DFT results

r²SCAN predicts that Pt3Pd2 [No. 139] has a unit cell volume of 151.1 Å³ and a number of atoms in the cell of 10.
SG4 predicts that Cd5Cu [No. 47] has a unit cell volume (Z = 1) of 114.9 Å³ and a volume per atom of 19.15 Å³.
r²SCAN predicts that Mn3Fe9CoNi2 [No. 8] (remark: doubtful) has a unit cell volume of 367.5 Å³ and a number of atoms in the cell of 30.
r²SCAN predicts that T-yttrium tantalate has a unit cell volume of 296.8 Å³, a number of formula units Z of 4 and a volume per atom of 12.37 Å³.